Cu1 H3 K1 [I4/mmm] | vdW-DF2 | bulk modulus K 20 GPa
C1 Co1 Mo1 Si2 Y2 [Cm] | r2SCAN | bulk modulus K 127 GPa
Cu1 Mg3 O4 [I4/mmm] | r2SCAN+U+rVV10 | bulk modulus K 173 GPa
Mn1 Ta4 [I4/m] | r2SCAN | bulk modulus K 217 GPa
Ge2 S3 Sc6 Se1 [C2/m] | r2SCAN | bulk modulus K 90 GPa
α-VO(TeO<sub>3</sub>) | r2SCAN+U | bulk modulus K 78 GPa
Fe3 Si1 [Fm-3m] | rev-vdW-DF2 | bulk modulus K 226 GPa
tetragonal AgTaO<sub>3</sub> | r2SCAN | bulk modulus K 191 GPa
Mg3Y3RhCuZn [P-62c] | PET-OMat-S (machine-learned potential) | bulk modulus K 61 GPa
Al1 S3 Y1 [Pnma] | r2SCAN | bulk modulus K 74 GPa
Cu1 Mg1 Si1 [P4/nmm] | r2SCAN | bulk modulus K 91 GPa
Mg3Pt2Cu [Cmmm] | r2SCAN | bulk modulus K 111 GPa
Fe1 Ir2 Ni1 [I-4m2] | r2SCAN | bulk modulus K 271 GPa
BaYAgF6 [P-31c] | r2SCAN | bulk modulus K 47 GPa
Ag4 P2 S7 [C2/c] | r2SCAN+rVV10 | bulk modulus K 39 GPa
Cd5 Hg2 S1 Te6 [Cm] | Stillinger-Weber (force field) | bulk modulus K 45 GPa
As1 Au2 [Fm-3m] | PBEsol | bulk modulus K 114 GPa
F7 Fe6 O5 [P1] | r2SCAN+U | bulk modulus K 146 GPa
Hf1 N4 Ti2 [Pnma] | r2SCAN | bulk modulus K 211 GPa
In2 La1 Ni4 Y1 [Pmm2] | r2SCAN | bulk modulus K 90 GPa
Sb1 Zr3 [I-4] | r2SCAN | bulk modulus K 110 GPa
Cu1 In1 Mg2 S4 [I-42m] | r2SCAN | bulk modulus K 66 GPa
Ga2 Nb1 Ti1 [P4/mmm] | PET-OMAD-S (machine-learned potential) | bulk modulus K 130 GPa
Ir2 Si2 Sr1 [I4/mmm] | PBEsol | bulk modulus K 127 GPa